When the Ru(0001)/rutile-structured GeO2(110) interface is calculated with r2SCAN+rVV10 (remark: this method failed a lab check: a work of adhesion's change between two substrates), the work of separation is 1.69 J/m², the work of adhesion (at most twice the metal's surface energy) is 1.69 J/m² and the contact angle is 119 degrees.
When Br substituting for S in HfTaSSe3 (space group P3m1) (1 in 4) is calculated with r2SCAN+D3(BJ), the lattice constant a is 3.630 Å, the lattice constant c is 12.33 Å, the mean distance from the doped site to its 3 nearest neighbours is 2.844 Å and the change in volume per atom is 2.688 %.
We ran r2SCAN+U on trigonal Ba3LaPu2O9 (space group #156) and found that its field gradient Vzz (La) is 0.28 ×10²¹ V/m², its field gradient's asymmetry (La) is 0.00, its quadrupole coupling size (La) is 1.41 MHz and its highest NQR line (La) is 0.301 MHz.
When CrSnRuO6 (space group P42nm) is calculated with PBEsol+U (remark: without LO-TO splitting), the highest zone-center phonon frequency is 742 cm⁻¹.
We ran HSE06+SOC on the interface of Zn0.375Cd0.625Se with Hg0.125Zn0.125Cd0.6875Mg0.0625Se, pseudomorphic on InP(001) and found that its electron barrier from the first layer into the second is -0.270 eV, its hole barrier from the first layer into the second is -0.0744 eV, its calculated first layer's gap is 1.62 eV and its calculated second layer's gap is 1.27 eV.
We ran PET-OMat-S (machine-learned potential) on orthorhombic YTiB4 (space group #47) (1/1 superlattice) and found that its bulk modulus is 186 GPa.
When orthorhombic BaCaGe3 (space group #63) is calculated with r²SCAN, the resistivity times mean free path along worst axis is 59.6 ×10⁻¹⁶ Ω m².
When LiTlGeF6 (space group P312) is calculated with PBEsol, the hole mass (harmonic mean over directions) is 1.208 m_e, the shear modulus (Hill average) is 12.49 GPa, the Young's modulus (Hill average) is 32.96 GPa, the elastic constant C11 is 49.57 GPa and the elastic constant C12 is 22.46 GPa.
When cubic LaYIn2 (space group #225) is calculated with r²SCAN, the electrons per atom (filled shells, La 5d) is 2.4, the band centre from the Fermi level (filled shells, La 5d) is -2.06 eV, the electrons per atom (filled shells, La 4f) is 0.2, the band centre from the Fermi level (filled shells, La 4f) is -1.04 eV, the electrons per atom (filled shells, Y 4d) is 1.9 and the band centre from the Fermi level (filled shells, Y 4d) is -1.76 eV.
When hexagonal Na2ReO3 (space group #193) (evaluated at temperature T = 300 K) is calculated with r²SCAN, the median free path (heat carriers) is 25 nm, the median speed (heat carriers) is 2.4 km/s and the median lifetime (heat carriers) is 10 ps.
When GaTaO4 (space group Pnc2) is calculated with r²SCAN, the volume is 10.6 Å³ per atom.
When rhombohedral ZnAl10O16 (space group #160) (evaluated at temperature T = 300 K) is calculated with r²SCAN, the median free path (heat carriers) is 110 nm, the median speed (heat carriers) is 5.1 km/s and the median lifetime (heat carriers) is 21 ps.
When tetragonal Ti2W2CN (space group #119) is calculated with WC, the density of states within about 0.2 eV of the Fermi level is 0.726 states/eV per atom.
We ran r²SCAN on monoclinic Al3O4(OH) (space group #9) and found that its volume is 8.1 Å³ per atom.
We ran r²SCAN on YbBiGeO5 (space group Pbca) and found that its mean Bader charge (Yb) is 2.22 e, its mean Bader charge (Bi) is 1.95 e, its mean Bader charge (Ge) is 2.45 e and its mean Bader charge (O) is -1.32 e.
We ran HSE06 on orthorhombic scandium molybdate and found that its calculated least direct gap is 5.24 eV and its calculated band gap with spin-orbit coupling is 5.15 eV.
When C_N in monoclinic ScGa7N8 (space group #8) (Wyckoff position 2a (0.69, 0, 0.0)) is calculated with r2SCAN with HSE06 band edges (remark: further charges may be stable), the emission width at 300 K (electron capture at charge 0) is 0.37 eV.
As measured, ScF3 (Pm-3m) has a formation enthalpy of -1658 kJ/mol (298 K). When cubic scandium fluoride is calculated with RPBE, the formation energy is -3.88 eV per atom.
When a neutral Br vacancy in PdSe6Br2 (space group P-1) (27-atom cell) is calculated with LDA, the net spin moment of the cell is 1 μB and the largest spin moment on one atom is 0.383 μB.
We ran r²SCAN on tetragonal TiNb2Sn (space group #123) and found that its formation energy is -0.24 eV per atom.
When rhombohedral cesium trifluoride (space group #166) is calculated with r²SCAN, the formation energy is -1.58 eV per atom.
When N on O's site in ZnSn2O5 (space group Cmcm) (site 4c at 0 0.78 0.25, in the growth that favours it most) is calculated with r2SCAN with HSE06 band edges, the formation energy with Fermi level at valence band top (charge +1) is 2.65 eV, the formation energy with Fermi level at valence band top (charge 0) is 2.96 eV and the formation energy with Fermi level at valence band top (charge -1) is 4.16 eV.
When a (010) slab of orthorhombic Sc3Se4 (space group #65) is calculated with r²SCAN, the surface energy is 0.53 J/m².
When Sn5GeTe7 (space group C2/m) is calculated with r2SCAN+rVV10, the electrons per atom (filled shells, Sn 5s) is 1.8, the band centre from the Fermi level (filled shells, Sn 5s) is -6.38 eV, the electrons per atom (filled shells, Sn 5p) is 2.1, the electrons per atom (filled shells, Ge 4s) is 1.9, the band centre from the Fermi level (filled shells, Ge 4s) is -7.47 eV and the electrons per atom (filled shells, Ge 4p) is 2.1.